Computed values

## tetragonal CoSn2 (cobalt distannide) in #140
DFT (r2SCAN) results
partial DOS of Co 3d states at E_F per eV and Co atom: 0.49
partial DOS of Sn 5s states at E_F per eV and Sn atom: 0.039
partial DOS of Sn 5p states at E_F per eV and Sn atom: 0.14

## Mg3Ag3Zn2 in Immm
DFT (r2SCAN) results
partial DOS of Ag 4d states at E_F per eV and Ag atom: 0.023
partial DOS of Zn 3d states at E_F per eV and Zn atom: 0.004

## monoclinic In7 La3 Rh4 in #12
DFT (r2SCAN) results
partial DOS of La 5d states at E_F per eV and La atom: 0.53
partial DOS of La 4f states at E_F per eV and La atom: 0.079
partial DOS of Rh 4d states at E_F per eV and Rh atom: 0.48
partial DOS of In 5s states at E_F per eV and In atom: 0.048
partial DOS of In 5p states at E_F per eV and In atom: 0.36

## tetragonal Co2 Y1 Zn4 in #139
DFT (r2SCAN) results
partial DOS of Y 4d states at E_F per eV and Y atom: 0.49
partial DOS of Co 3d states at E_F per eV and Co atom: 0.67
partial DOS of Zn 3d states at E_F per eV and Zn atom: 0.011